Simulation summary

* Ag2In2TeSe3 (space group #5): r²SCAN + spin-orbit coupling (remark: The undoped crystal's own electrons and holes change the coefficient by 10 μV/K or more up to 10¹⁸ per cm³ at 600 K and up to 10¹⁹ at 900 K, and the second set's often at heavier doping and lower temperature too. Those values, of which some even have their sign reversed, hang on the gap, and on giving electrons and holes the same relaxation time. r2SCAN usually makes a gap too narrow. HSE06 gives these bands a gap of 0.85 eV) undoped Seebeck coefficient with scattering by density of states (300 K) -624 μV/K, undoped Seebeck coefficient with scattering by density of states (600 K) -301 μV/K, undoped Seebeck coefficient with scattering by density of states (900 K) -192 μV/K
* CdZn2Te3 (space group #9): r²SCAN + spin-orbit coupling undoped Seebeck coefficient with scattering by density of states (900 K) -738 μV/K
* B2AsP (space group #122): r²SCAN + spin-orbit coupling undoped Seebeck coefficient with scattering by density of states (900 K) 67 μV/K
* BeP2 (space group P21/c): r²SCAN + spin-orbit coupling undoped Seebeck coefficient with scattering by density of states (600 K) 58 μV/K, undoped Seebeck coefficient with scattering by density of states (900 K) 38 μV/K
* SrAgScS3 (space group #11): r²SCAN + spin-orbit coupling (remark: The undoped crystal's own electrons and holes change the coefficient by 10 μV/K or more up to 10¹⁸ per cm³ at 900 K, and the second set's often at heavier doping and lower temperature too. Those values hang on the gap, and on giving electrons and holes the same relaxation time. r2SCAN usually makes a gap too narrow. HSE06 gives these bands a gap of 1.61 eV) undoped Seebeck coefficient with scattering by density of states (600 K) -564 μV/K, undoped Seebeck coefficient with scattering by density of states (900 K) -402 μV/K
* CaMgSn (space group #62): HSE06 + spin-orbit coupling undoped Seebeck coefficient with scattering by density of states (300 K) 51 μV/K, undoped Seebeck coefficient with scattering by density of states (600 K) 40 μV/K, undoped Seebeck coefficient with scattering by density of states (900 K) 32 μV/K
* AgInGeTe4 (space group #82): HSE06 + spin-orbit coupling undoped Seebeck coefficient with scattering by density of states (600 K) 258 μV/K, undoped Seebeck coefficient with scattering by density of states (900 K) 225 μV/K
* Mg3Hf2TiN6 (space group #12): r²SCAN + spin-orbit coupling (remark: The undoped crystal's own electrons and holes change the coefficient by 10 μV/K or more up to 10¹⁸ per cm³ at 900 K, and the second set's often at heavier doping and lower temperature too. Those values hang on the gap, and on giving electrons and holes the same relaxation time. r2SCAN usually makes a gap too narrow. HSE06 gives these bands a gap of 1.73 eV) undoped Seebeck coefficient with scattering by density of states (600 K) -315 μV/K, undoped Seebeck coefficient with scattering by density of states (900 K) -286 μV/K
* L12 yttrium trialuminide: HSE06 + spin-orbit coupling undoped Seebeck coefficient with scattering by density of states (300 K) 1 μV/K, undoped Seebeck coefficient with scattering by density of states (600 K) 2 μV/K, undoped Seebeck coefficient with scattering by density of states (900 K) 2 μV/K
* Ba2PCl (space group R-3m): r²SCAN + spin-orbit coupling (remark: The undoped crystal's own electrons and holes change the coefficient by 10 μV/K or more up to 10¹⁸ per cm³ at 900 K, and the second set's often at heavier doping and lower temperature too. Those values hang on the gap, and on giving electrons and holes the same relaxation time. r2SCAN usually makes a gap too narrow. HSE06 gives these bands a gap of 1.81 eV) undoped Seebeck coefficient with scattering by density of states (900 K) -774 μV/K
* BaMg2Sb2 (space group #164): HSE06 + spin-orbit coupling undoped Seebeck coefficient with scattering by density of states (600 K) 429 μV/K, undoped Seebeck coefficient with scattering by density of states (900 K) 240 μV/K
* sodium pentasulfide (space group #62): r²SCAN + spin-orbit coupling undoped Seebeck coefficient with scattering by density of states (900 K) -142 μV/K